Simulation summary

When KSnO(AsO4) (space group Pna21) is calculated with HSE06, the conventional cell volume is 999.7 Å³ and the number of atoms in the cell is 64. We ran r²SCAN+rVV10 on K₅Ba₂P₃ (space group #194) and found that its conventional cell volume (20 atoms) is 660.0 Å³. When TiPtS₃Se (space group #156) is calculated with LDA, the conventional cell volume (Z = 1) is 109.6 Å³. We ran SCAN on NbRuIr2 (space group P4/mmm) and found that its conventional cell volume is 57.47 Å³ and its number of formula units Z is 1.